Computed values

Dy2OS2 [P2_1/c], S monovacancy, 4e (0.42, 0.22, 0.47) by r²SCAN with HSE06 band edges (remark: further charges may be stable) → number of unpaired electrons in the +2 charge state 0.00, number of unpaired electrons in the +1 charge state 1, number of unpaired electrons in the 0 charge state 0.00
WO2Cl2 [Pmc2_1], antisite Cl on the O sublattice, site at 0 0.49 0.48, multiplicity 2, Wyckoff letter a by r²SCAN+rVV10 with HSE06 band edges (remark: further charges may be stable) → number of unpaired electrons in the +1 charge state 0.00, number of unpaired electrons in the 0 charge state 1
Rb4ThMo4O16 [C2/c], substitutional Y on the Th site by r²SCAN with HSE06 band edges → number of unpaired electrons in the +1 charge state 0.00, number of unpaired electrons in the 0 charge state 1, number of unpaired electrons in the -1 charge state 0.00
AgInTe2 [I-42d], substitutional Sn on the In site by r²SCAN+rVV10 with HSE06 band edges → number of unpaired electrons in the +1 charge state 0.00, number of unpaired electrons in the 0 charge state 1
CdZnTe2 [P-4m2], Zn monovacancy by r²SCAN+rVV10 with HSE06 band edges → number of unpaired electrons in the 0 charge state 0.00, number of unpaired electrons in the -1 charge state 1, number of unpaired electrons in the -2 charge state 0.00
InTe [R3m], In vacancy, site 3a at 0 0 0.1 by r²SCAN+rVV10 with HSE06 band edges (remark: further charges may be stable) → number of unpaired electrons in the -1 charge state 0.00, number of unpaired electrons in the -2 charge state 1
BaY2Si2O7F2 [P-1], P on Si's site, site 2i at 0.37 0.75 0.57 by r²SCAN with HSE06 band edges → number of unpaired electrons in the +1 charge state 0.00, number of unpaired electrons in the 0 charge state 1, number of unpaired electrons in the -1 charge state 0.00, number of unpaired electrons in the -3 charge state 0.00
SnS2 [R-3m], Cl on S's site, site 6c at 0 0 0.36 by r²SCAN+rVV10 with HSE06 band edges (remark: further charges may be stable) → number of unpaired electrons in the +1 charge state 0.00, number of unpaired electrons in the 0 charge state 1
Mo2Se3S [P3m1], substitutional F on the Se site, site at 0 0 0.62, multiplicity 1, Wyckoff letter a by r²SCAN+rVV10 with HSE06 band edges → number of unpaired electrons in the +1 charge state 0.00, number of unpaired electrons in the 0 charge state 1
SnF4 [I4/mmm], substitutional Ni on the Sn site by r²SCAN+rVV10 with HSE06 band edges → number of unpaired electrons in the -2 charge state 2
BaAl2(P2O7)2 [P-1], substitutional N on the O site, Wyckoff position 2i (0.32, 0.37, 0.24) by r²SCAN with HSE06 band edges → number of unpaired electrons in the +2 charge state 1, number of unpaired electrons in the +1 charge state 0.00, number of unpaired electrons in the 0 charge state 1, number of unpaired electrons in the -1 charge state 0.00
In2SnO5 [Cmcm], interstitial Sn by r²SCAN with HSE06 band edges → number of unpaired electrons in the +4 charge state 0.00, number of unpaired electrons in the +3 charge state 1, number of unpaired electrons in the +2 charge state 0.00